Simulation summary

formula, space group, functional, SCPH stabilisation temperature with a machine-learned force field corrected to the r2SCAN level [K], "anharmonicity measure σ^A at 300 K without zero-point motion (SCPH, r2SCAN-corrected potential)", "lowest cell-doubling ω_static (SCPH, 300 K, r2SCAN-corrected MLP) [cm^-1]", static SCPH frequency of the lowest zone-center optical mode at 300 K using an r2SCAN-corrected MLIP [cm^-1], "static frequency of the softest zone-centre optic mode, when that mode is polar, from SCPH at 300 K using an r²SCAN-corrected interatomic potential [cm^-1]", "static ω_min in the supercell (SCPH, r2SCAN-corrected ML potential, T = 300 K) [cm^-1]"
orthorhombic CdMg2S3, Fdd2, "self-consistent phonons (a learned potential corrected by r2SCAN+rVV10, on DFT's structure as the potential relaxed it when warm)", 0.0, 0.23, 24, 41, 41, 24